## ordered GaP0.4As0.4Sb0.2 in Imm2, No. 44
PET-OMAD-S (machine-learned potential) results
lowest ω_opt(Γ) (< 0 if imaginary): 51.25 cm⁻¹
directionally averaged linear coefficient of thermal expansion (CTE) at 300 K: 4.529 ppm/K
thermodynamic Grüneisen parameter γth at 300 K: 0.530
heat capacity at constant pressure (300 K): 45.98 J/(mol K)
entropy at 298.15 K: 65.70 J/(mol K)

## ScPd2Cu in P4/mmm, No. 123
r²SCAN results
lowest ω_opt(Γ) (< 0 if imaginary): 139.0 cm⁻¹
directionally averaged linear coefficient of thermal expansion (CTE) at 300 K: 12.18 ppm/K
thermodynamic Grüneisen parameter γth at 300 K: 2.091
heat capacity at constant pressure (300 K): 97.36 J/(mol K)
entropy at 298.15 K: 134.00 J/(mol K)

## NiB (nickel monoboride) in Pnma, No. 62
GGA-PBEsol results
lowest ω_opt(Γ) (< 0 if imaginary): 179.1 cm⁻¹
directionally averaged linear coefficient of thermal expansion (CTE) at 300 K: 8.707 ppm/K
thermodynamic Grüneisen parameter γth at 300 K: 1.839
heat capacity at constant pressure (300 K): 38.14 J/(mol K)
entropy at 298.15 K: 34.98 J/(mol K)
measured: NiB (Cmcm): heat capacity 34.63 J/(mol K) (298.15 K), standard entropy 30.13 J/(mol K) (298.15 K)

## W2IrRu in P4/mmm, No. 123
GGA-PBEsol results
lowest ω_opt(Γ) (< 0 if imaginary): 109.3 cm⁻¹
directionally averaged linear coefficient of thermal expansion (CTE) at 300 K: 6.291 ppm/K
thermodynamic Grüneisen parameter γth at 300 K: 2.385
heat capacity at constant pressure (300 K): 98.80 J/(mol K)
entropy at 298.15 K: 142.12 J/(mol K)

## AgPdO2 in Pmmm, No. 47
r²SCAN results
lowest ω_opt(Γ) (< 0 if imaginary): 112.6 cm⁻¹
directionally averaged linear coefficient of thermal expansion (CTE) at 300 K: 5.948 ppm/K
thermodynamic Grüneisen parameter γth at 300 K: 0.939
heat capacity at constant pressure (300 K): 82.76 J/(mol K)
entropy at 298.15 K: 97.04 J/(mol K)

## InAl2P2Bi in Cm, No. 8
GGA-PBEsol results
lowest ω_opt(Γ) (< 0 if imaginary): 49.43 cm⁻¹
directionally averaged linear coefficient of thermal expansion (CTE) at 300 K: 3.440 ppm/K
thermodynamic Grüneisen parameter γth at 300 K: 0.448
heat capacity at constant pressure (300 K): 133.56 J/(mol K)
entropy at 298.15 K: 187.92 J/(mol K)

## V2Sn in I4/mmm, No. 139
GGA-PBEsol results
lowest ω_opt(Γ) (< 0 if imaginary): 180.1 cm⁻¹
directionally averaged linear coefficient of thermal expansion (CTE) at 300 K: 8.593 ppm/K
basal-plane linear expansion coefficient α⊥ at 300 K: 7.889 ppm/K
CTE ∥ c at 300 K: 10.00 ppm/K
thermodynamic Grüneisen parameter γth at 300 K: 1.652
heat capacity at constant pressure (300 K): 71.10 J/(mol K)

## IrRh in P-6m2
GGA-PBEsol results
lowest ω_opt(Γ) (< 0 if imaginary): 148.4 cm⁻¹
directionally averaged linear coefficient of thermal expansion (CTE) at 300 K: 6.839 ppm/K
basal-plane linear expansion coefficient α⊥ at 300 K: 6.351 ppm/K
CTE ∥ c at 300 K: 7.816 ppm/K
thermodynamic Grüneisen parameter γth at 300 K: 2.372
heat capacity at constant pressure (300 K): 50.02 J/(mol K)

## TaAl in Cmmm, No. 65
GGA-PBEsol results
lowest ω_opt(Γ) (< 0 if imaginary): 173.7 cm⁻¹
directionally averaged linear coefficient of thermal expansion (CTE) at 300 K: 7.313 ppm/K
thermodynamic Grüneisen parameter γth at 300 K: 1.564
heat capacity at constant pressure (300 K): 46.44 J/(mol K)
entropy at 298.15 K: 58.42 J/(mol K)
measured: TaAl (phase not stated): linear thermal expansion coefficient 11.43 10⁻⁶/K

## Ti3Al (trititanium aluminide) in I4/mmm, No. 139
r²SCAN results
lowest ω_opt(Γ) (< 0 if imaginary): 193.3 cm⁻¹
directionally averaged linear coefficient of thermal expansion (CTE) at 300 K: 7.823 ppm/K
thermodynamic Grüneisen parameter γth at 300 K: 1.199
heat capacity at constant pressure (300 K): 93.84 J/(mol K)
entropy at 298.15 K: 105.16 J/(mol K)
measured: Ti3Al (P63/mmc): linear thermal expansion coefficient 12 10⁻⁶/K (296 to 1273 K)

## ordered BeSe0.5Te0.5 in I-42d, No. 122
r²SCAN results
lowest ω_opt(Γ) (< 0 if imaginary): 116.7 cm⁻¹
directionally averaged linear coefficient of thermal expansion (CTE) at 300 K: 7.373 ppm/K
thermodynamic Grüneisen parameter γth at 300 K: 0.895
heat capacity at constant pressure (300 K): 40.94 J/(mol K)
entropy at 298.15 K: 47.96 J/(mol K)

## Ga2AlP2N in Cm, No. 8
PET-OMAD-S (machine-learned potential) results
lowest ω_opt(Γ) (< 0 if imaginary): 111.0 cm⁻¹
directionally averaged linear coefficient of thermal expansion (CTE) at 300 K: 4.349 ppm/K
thermodynamic Grüneisen parameter γth at 300 K: 0.649
heat capacity at constant pressure (300 K): 122.94 J/(mol K)
entropy at 298.15 K: 134.76 J/(mol K)

## Al2CTe in I-42d, No. 122
r²SCAN results
lowest ω_opt(Γ) (< 0 if imaginary): 120.0 cm⁻¹
directionally averaged linear coefficient of thermal expansion (CTE) at 300 K: 5.024 ppm/K
thermodynamic Grüneisen parameter γth at 300 K: 0.830
heat capacity at constant pressure (300 K): 78.96 J/(mol K)
entropy at 298.15 K: 87.72 J/(mol K)

## ordered Ga0.5Al0.5P in R3m, No. 160
PET-OMAD-S (machine-learned potential) results
lowest ω_opt(Γ) (< 0 if imaginary): 66.02 cm⁻¹
directionally averaged linear coefficient of thermal expansion (CTE) at 300 K: 4.738 ppm/K
basal-plane linear expansion coefficient α⊥ at 300 K: 3.972 ppm/K
CTE ∥ c at 300 K: 6.270 ppm/K
thermodynamic Grüneisen parameter γth at 300 K: 0.607
heat capacity at constant pressure (300 K): 42.96 J/(mol K)

## HfNbCN in P4/mmm
GGA-PBEsol results
lowest ω_opt(Γ) (< 0 if imaginary): 174.6 cm⁻¹
directionally averaged linear coefficient of thermal expansion (CTE) at 300 K: 5.843 ppm/K
basal-plane linear expansion coefficient α⊥ at 300 K: 5.514 ppm/K
CTE ∥ c at 300 K: 6.500 ppm/K
thermodynamic Grüneisen parameter γth at 300 K: 1.849
heat capacity at constant pressure (300 K): 77.72 J/(mol K)

## α-PbO2-type calcium chloride (CaCl2)
r²SCAN results
lowest ω_opt(Γ) (< 0 if imaginary): 51.54 cm⁻¹
thermodynamic Grüneisen parameter γth at 300 K: 0.889
heat capacity at constant pressure (300 K): 71.40 J/(mol K)
entropy at 298.15 K: 107.28 J/(mol K)
measured: CaCl2 (Pnnm): heat capacity 72.63 J/(mol K) (298 K); CaCl2 (hydrophilite, Pnnm): standard entropy 104.6 J/(mol K) (298.15 K)